Simulation summary

- ScZr6N8 (scandium zirconium nitride) (space group Fm-3m): r2SCAN density 6.25 g/cm³, energy above competing phases 28 meV/atom, cohesive energy 6.99 eV/atom, states at Fermi level 0.16 per eV per atom
- Sr2InSi2 (space group P4/mbm): r2SCAN wavelength (dip in reflectance) 440 nm, reflectance (dip in reflectance) 43 %
- BaPt(PO4)2 (space group C2/m): r2SCAN field gradient Vzz (Ba) -15.2 ×10²¹ V/m², field gradient's asymmetry (Ba) 0.19, quadrupole coupling size (Ba) 86.5 MHz, highest NQR line (Ba) 43.5 MHz, field gradient Vzz (P) -2.64 ×10²¹ V/m², field gradient's asymmetry (P) 0.13
- phosphorus (P) (space group P42/mnm): v2-sregTM reflectance at 589 nm 66.82 %, refractive index at 589 nm 3.912, extinction coefficient at 589 nm 4.799, refractive index at 193 nm 1.078, extinction coefficient at 193 nm 2.332; vs lab value: P (white (yellow), I-43m): refractive index = 2.144
- PbSnTe2 (lead tin telluride) (space group R3m), -2.4% [1-100] uniaxial strain: optB88-vdW energy relative to the unstrained cell 2.236 meV/atom, uniaxial stress, positive in tension -0.835 GPa
- LaBiAl2O6 (lanthanum bismuth aluminum oxide) (space group Imm2): r2SCAN electron density of states mass 0.63 m_e, effective density of conduction states at 300 K 1.3e+19 per cm³, distance to the next conduction band 1.16 eV, hole mass 1.7 m_e, hole density of states mass 4.5 m_e, effective density of valence states at 300 K 2.4e+20 per cm³
- Ag(O2)F (space group C2221): r2SCAN electron mass (along c) 4.7 m_e, electron mass (along a) 9.4 m_e, electron mass (along b) 11 m_e
- LaMg2Cu9 intermetallic (space group P63/mmc): r2SCAN reflectance (450 nm) 57 %, reflectance (550 nm) 60 %, reflectance (633 nm) 72 %, reflectance (650 nm) 74 %
- Sc2Ir (space group Fd-3m): AM05 density of states within about 0.4 eV of the Fermi level 0.813 states/eV per atom
- Ca2ScPuN4 (calcium scandium plutonium nitride) (space group P2/m): r2SCAN energy above hull 12 meV/atom, cohesive energy 5.35 eV/atom, density 6.39 g/cm³, formation energy with spin-orbit coupling -1.569 eV/atom
- film of Pt2Si(112) (I4/mmm) on CoSi2(111) (Fm-3m): r2SCAN+rVV10 work of separation 2.88 J/m², shortest distance across 2.31 Å, contact potential 0.09 eV
- Hf9W4Ni (space group P63/mmc): r2SCAN bulk modulus 154 GPa
- ZrVS4 (zirconium vanadium sulfide) (space group P2/m): LDA (remark: doubtful: it includes the strain energy of another functional's geometry) formation energy -1.2 eV per atom
- film of ZrRu(110) (Pm-3m) on AlGaAs2(112) (P-4m2) [zincblende (110)]: r2SCAN+rVV10 (remark: this method failed a lab check: work of separation) work of separation 2.74 J/m²
- Ba7Ca2 intermetallic (space group P-31m): r2SCAN elastic constant (C11) 18.8 GPa, elastic constant (C12) 6.3 GPa, elastic constant (C13) 2.5 GPa, elastic constant (C33) 23.9 GPa, elastic constant (C44) 4.8 GPa, elastic constant (C15) 4.3 GPa
- Y2MgSn2 intermetallic (space group P4/mbm): r2SCAN wavelength (dip in reflectance) 440 nm, reflectance (dip in reflectance) 47 %